Calculated properties

compound & case & functional & E$_{vac}$ − E$_{CBM}$ [eV] \\
\hline
columbite-type nickel metavanadate & (1 0 0) surface plane, terminated by O over V, from the bulk band edges & HSE06 & 5.4 \\